{"formula": "TiBi2", "sg": "I4/mcm, No. 140", "xc": "DFT-r2SCAN", "magnetic moment per formula unit [μB]": 0.00}
{"formula": "Li2Ba3Pb5", "sg": "P4/mbm, No. 127", "xc": "DFT-r2SCAN", "net moment per formula unit [μB]": 0.00}
{"formula": "ThOs2Ge2", "sg": "I4/mmm, No. 139", "xc": "DFT-r2SCAN", "net magnetic moment [μB per formula unit]": 0.00}
{"formula": "Ba2FeTe3", "sg": "P-6, No. 174", "xc": "DFT-r2SCAN", "remark": "another spin order may be lower", "magnetic moment [μB per formula unit]": 4.00}
{"formula": "Co4Fe5Ge3O16", "sg": "Cm, No. 8", "xc": "r²SCAN+U", "remark": "the magnetic order is undecided", "magnetic moment [μB/formula unit]": 28.0}
{"formula": "NaTl4Np3S8", "sg": "R-3m, No. 166", "xc": "r²SCAN+rVV10", "net magnetic moment per formula unit [μB]": 10.00}
{"formula": "NaAl5Ti2O12", "sg": "Pbam, No. 55", "xc": "DFT-r2SCAN", "magnetic moment [μB per formula unit]": 0.00}
{"formula": "orthorhombic IrSi", "xc": "r²SCAN+D4", "total magnetic moment per formula unit [μB]": 0.00}
{"formula": "CdBeTeSe", "sg": "R3m", "xc": "DFT-HSE06", "net magnetic moment per formula unit [μB]": 0.00}
{"formula": "Rb2MnF4", "sg": "I4/mmm", "xc": "DFT-PBEsol", "remark": "not the ground state", "magnetic moment per formula unit [μB]": 5.00}
{"formula": "VSiF7", "sg": "P-1, No. 2", "xc": "r²SCAN+U+rVV10", "remark": "the magnetic order is undecided", "magnetic moment per formula unit [μB]": 2.00}
{"formula": "Ga4TeSe3", "sg": "P63mc, No. 186", "xc": "r²SCAN+rVV10", "total spin moment [μB per formula unit]": 0.00}